Computed values

Task: estimate the r2SCAN+U+rVV10 result for NiGa2Cl8 [C2/c].
Answer: single-axis rms displacement u_rms (Ni, 298 K) 0.140 Å, single-axis rms displacement u_rms (Ga, 298 K) 0.144 Å and single-axis rms displacement u_rms (Cl, 298 K) 0.161 Å

Task: estimate the MS-PBEl result for BaIr4In6 [I-42m] (remark: doubtful: it includes the strain energy of another functional's geometry).
Answer: E_form -0.2 eV/atom

Q: What does r2SCAN+SOC give for Mn2CoZnN [P4/mmm]?
A: The Zn orbital moment for magnetization along the a axis is -0.002 μB and the N orbital moment for magnetization along the a axis is -0.002 μB.

Task: estimate the r2SCAN+D4 result for a neutral vacant boron site in Ga2Al3BN6 [R3] (48-site supercell).
Answer: M_tot per cell 3 μB and highest spin magnetic moment among all atomic sites 0.536 μB

Q: What does r2SCAN shifted to the HSE06 gap give for Na6HgCl8 [Fm-3m]?
A: The absorption threshold for vertical transitions at α = 10 μm⁻¹ is 5.29 eV, the α at 589 nm (direct transitions only) is 0.00 per μm and the theoretical maximum power conversion efficiency of a 0.5 μm thick solar cell from direct absorption is 0.0 %.

Task: estimate the r2SCAN meta-GGA result for Ca2RuSnN [P4/mmm].
Answer: E_form -0.6 eV/atom

Task: estimate the a search for surface states (r2SCAN) result for Ba3In2O5F2 [I4/mmm].
Answer: calculated energy depth to which empty surface states extend into the bandgap 0.00 eV, calculated intrusion of filled surface bands into the bulk gap 0.00 eV and calculated portion of the bandgap spanned by surface states 0.00 eV

Task: estimate the r2SCAN meta-GGA result for Zr5Ge2Si2 [Cmce].
Answer: Zr 4d electron count per atom (filled states) 3.1, DOS-weighted average of E − E_F over occupied Zr 4d states -2.01 eV, Ge 4s electron count per atom (filled states) 1.4, DOS-weighted average of E − E_F over occupied Ge 4s states -8.65 eV, Ge 4p electron count per atom (filled states) 3.0 and DOS-weighted average of E − E_F over occupied Ge 4p states -2.47 eV